When a H interstitial defect in TaRhSr2O6 in I4/m (in the growth that favours it most) is calculated with r²SCAN with HSE06 band edges, the E_f(q = +1, EF = E_VBM) is -0.10 eV, the E_f(q = 0, EF = E_VBM) is 2.34 eV and the E_f(q = -1, EF = E_VBM) is 5.18 eV.
We ran r²SCAN with HSE06 band edges on Ca replacing Li in lithium hexahydridoplatinate(IV) in Fm-3m (in equilibrium with the phases into which the crystal would decompose) and found that its E_f(q = +1, EF = E_VBM) is -3.00 eV and its E_f(q = 0, EF = E_VBM) is 0.87 eV.